First-principles data

Ta2Co3Si in P63/mmc | GGA-PBE | cell volume V: 153.5 Å³ | number of atoms in the cell: 12
La2Pt4Ge3Si in P-4m2 | r²SCAN | cell volume V: 191.8 Å³ | number of formula units Z: 1